DFT-r2SCAN predicts that Au1 Ga2 Sr2 (C2/m) has an imaginary part of the interband dielectric function at 3 eV of 3.8 and an imaginary part of the interband dielectric function at 5 eV of 5.4.

DFT-r2SCAN predicts that Ir8 Ni2 V1 (C2/m) has an imaginary part of the interband dielectric function at 3 eV of 21 and an imaginary part of the interband dielectric function at 5 eV of 7.2.

DFT-r2SCAN predicts that Cu1 S4 Y5 (C2/m) has an imaginary part of the interband dielectric function at 0.5 eV of 53, an imaginary part of the interband dielectric function at 0.75 eV of 37, an imaginary part of the interband dielectric function at 1 eV of 32, an imaginary part of the interband dielectric function at 1.25 eV of 23, an imaginary part of the interband dielectric function at 1.5 eV of 15 and an imaginary part of the interband dielectric function at 2 eV of 8.3.

DFT-r2SCAN predicts that Ca1 In1 O1 Y2 (P4/mmm) has an imaginary part of the interband dielectric function at 0.5 eV of 1.5, an imaginary part of the interband dielectric function at 0.75 eV of 0.87, an imaginary part of the interband dielectric function at 1 eV of 10, an imaginary part of the interband dielectric function at 1.25 eV of 23, an imaginary part of the interband dielectric function at 1.5 eV of 25 and an imaginary part of the interband dielectric function at 2 eV of 21.

DFT-r2SCAN predicts that V2CrRu (Fm-3m) has an imaginary part of the interband dielectric function at 0.5 eV of 70, an imaginary part of the interband dielectric function at 0.75 eV of 52, an imaginary part of the interband dielectric function at 1 eV of 40, an imaginary part of the interband dielectric function at 1.25 eV of 36, an imaginary part of the interband dielectric function at 1.5 eV of 33 and an imaginary part of the interband dielectric function at 2 eV of 40.

DFT-r2SCAN predicts that Ag3Zn2 (Fdd2) has an imaginary part of the interband dielectric function at 3 eV of 7.5 and an imaginary part of the interband dielectric function at 5 eV of 2.9.

DFT-r2SCAN gives C1 Ga1 Nb2 (R3m) an imaginary part of the interband dielectric function at 3 eV of 18 and an imaginary part of the interband dielectric function at 5 eV of 13.

DFT-r2SCAN gives Au1 C4 Sc6 (Cmcm) an imaginary part of the interband dielectric function at 3 eV of 8.8 and an imaginary part of the interband dielectric function at 5 eV of 6.9.

DFT-r2SCAN predicts that Cu2 Ni7 Sc3 (R3̄m) has an imaginary part of the interband dielectric function at 0.5 eV of 114, an imaginary part of the interband dielectric function at 0.75 eV of 85, an imaginary part of the interband dielectric function at 1 eV of 56, an imaginary part of the interband dielectric function at 1.25 eV of 36, an imaginary part of the interband dielectric function at 1.5 eV of 34 and an imaginary part of the interband dielectric function at 2 eV of 22.

DFT-r2SCAN gives Ti5NbRh6 (Immm) an imaginary part of the interband dielectric function at 3 eV of 23 and an imaginary part of the interband dielectric function at 5 eV of 12.

DFT-r2SCAN predicts that V3Mo2Pd (P4/mmm) has an imaginary part of the interband dielectric function at 3 eV of 23 and an imaginary part of the interband dielectric function at 5 eV of 14.

DFT-r2SCAN gives Ti3Nb3Au2 (R32) an imaginary part of the interband dielectric function at 0.5 eV of 92, an imaginary part of the interband dielectric function at 0.75 eV of 81, an imaginary part of the interband dielectric function at 1 eV of 64, an imaginary part of the interband dielectric function at 1.25 eV of 56, an imaginary part of the interband dielectric function at 1.5 eV of 46 and an imaginary part of the interband dielectric function at 2 eV of 29.

DFT-r2SCAN gives Ag7 Y2 (Cmcm) an imaginary part of the interband dielectric function at 0.5 eV of 112, an imaginary part of the interband dielectric function at 0.75 eV of 54, an imaginary part of the interband dielectric function at 1 eV of 38, an imaginary part of the interband dielectric function at 1.25 eV of 27, an imaginary part of the interband dielectric function at 1.5 eV of 19 and an imaginary part of the interband dielectric function at 2 eV of 12.

DFT-r2SCAN gives Pd1 Rh3 (P4/mmm) an imaginary part of the interband dielectric function at 3 eV of 14 and an imaginary part of the interband dielectric function at 5 eV of 3.7.

DFT-r2SCAN gives Hf1 Ta5 W6 (Immm) an imaginary part of the interband dielectric function at 3 eV of 16 and an imaginary part of the interband dielectric function at 5 eV of 21.

DFT-r2SCAN gives La2 Mg1 (I4/mmm) an imaginary part of the interband dielectric function at 3 eV of 8.6 and an imaginary part of the interband dielectric function at 5 eV of 3.3.

DFT-r2SCAN gives Hf2Si (P63/mmc) an imaginary part of the interband dielectric function at 0.5 eV of 81, an imaginary part of the interband dielectric function at 0.75 eV of 65, an imaginary part of the interband dielectric function at 1 eV of 50, an imaginary part of the interband dielectric function at 1.25 eV of 37, an imaginary part of the interband dielectric function at 1.5 eV of 29 and an imaginary part of the interband dielectric function at 2 eV of 20.

DFT-r2SCAN gives Ti2NbGa (P4/mmm) an imaginary part of the interband dielectric function at 0.5 eV of 61, an imaginary part of the interband dielectric function at 0.75 eV of 42, an imaginary part of the interband dielectric function at 1 eV of 38, an imaginary part of the interband dielectric function at 1.25 eV of 35, an imaginary part of the interband dielectric function at 1.5 eV of 36 and an imaginary part of the interband dielectric function at 2 eV of 22.

DFT-r2SCAN predicts that MnCuZn2 (P4/mmm) has an imaginary part of the interband dielectric function at 3 eV of 9.0 and an imaginary part of the interband dielectric function at 5 eV of 6.1.

DFT-r2SCAN predicts that Cu4 Sc3 Si2 (P6̄2m) has an imaginary part of the interband dielectric function at 0.5 eV of 23, an imaginary part of the interband dielectric function at 0.75 eV of 17, an imaginary part of the interband dielectric function at 1 eV of 24, an imaginary part of the interband dielectric function at 1.25 eV of 20, an imaginary part of the interband dielectric function at 1.5 eV of 20 and an imaginary part of the interband dielectric function at 2 eV of 20.

DFT-r2SCAN predicts that Y5Cu4Au (P4/mmm) has an imaginary part of the interband dielectric function at 0.5 eV of 50, an imaginary part of the interband dielectric function at 0.75 eV of 49, an imaginary part of the interband dielectric function at 1 eV of 34, an imaginary part of the interband dielectric function at 1.25 eV of 14, an imaginary part of the interband dielectric function at 1.5 eV of 7.1 and an imaginary part of the interband dielectric function at 2 eV of 5.2.

DFT-r2SCAN gives Y3Cu4Ge4 (Immm) an imaginary part of the interband dielectric function at 0.5 eV of 56, an imaginary part of the interband dielectric function at 0.75 eV of 38, an imaginary part of the interband dielectric function at 1 eV of 30, an imaginary part of the interband dielectric function at 1.25 eV of 24, an imaginary part of the interband dielectric function at 1.5 eV of 15 and an imaginary part of the interband dielectric function at 2 eV of 12.

r2SCAN+rVV10 gives As1 Bi1 Hg1 (P3m1) an imaginary part of the interband dielectric function at 3 eV of 16 and an imaginary part of the interband dielectric function at 5 eV of 3.1.

DFT-r2SCAN predicts that B1 In1 Nb2 (R3̄m) has an imaginary part of the interband dielectric function at 0.5 eV of 56, an imaginary part of the interband dielectric function at 0.75 eV of 45, an imaginary part of the interband dielectric function at 1 eV of 32, an imaginary part of the interband dielectric function at 1.25 eV of 27, an imaginary part of the interband dielectric function at 1.5 eV of 25 and an imaginary part of the interband dielectric function at 2 eV of 20.

DFT-r2SCAN gives Nb4AuSnC2 (P-6m2) an imaginary part of the interband dielectric function at 3 eV of 17 and an imaginary part of the interband dielectric function at 5 eV of 12.

DFT-r2SCAN predicts that In1 Ni2 Zr2 (Cmmm) has an imaginary part of the interband dielectric function at 3 eV of 17 and an imaginary part of the interband dielectric function at 5 eV of 9.0.

DFT-r2SCAN predicts that Hf2 N4 Nb1 Sc1 (P2/m) has an imaginary part of the interband dielectric function at 0.5 eV of 8.4, an imaginary part of the interband dielectric function at 0.75 eV of 40, an imaginary part of the interband dielectric function at 1 eV of 21, an imaginary part of the interband dielectric function at 1.25 eV of 47, an imaginary part of the interband dielectric function at 1.5 eV of 19 and an imaginary part of the interband dielectric function at 2 eV of 6.5.

DFT-r2SCAN gives Ca2YZn (P4mm) an imaginary part of the interband dielectric function at 3 eV of 4.2 and an imaginary part of the interband dielectric function at 5 eV of 4.0.

DFT-r2SCAN gives Mn2 Si1 Ti1 (Fm3̄m) an imaginary part of the interband dielectric function at 3 eV of 24 and an imaginary part of the interband dielectric function at 5 eV of 11.

DFT-r2SCAN gives Ni7GaSb2 (I4/mmm) an imaginary part of the interband dielectric function at 3 eV of 9.9 and an imaginary part of the interband dielectric function at 5 eV of 7.4.

DFT-r2SCAN gives ordered TiNi₂Ga₀.₅Al₀.₅ (P4/mmm) an imaginary part of the interband dielectric function at 3 eV of 21 and an imaginary part of the interband dielectric function at 5 eV of 7.6.

DFT-r2SCAN predicts that Ga3 Ni2 Y1 (P6/mmm) has an imaginary part of the interband dielectric function at 3 eV of 13 and an imaginary part of the interband dielectric function at 5 eV of 10.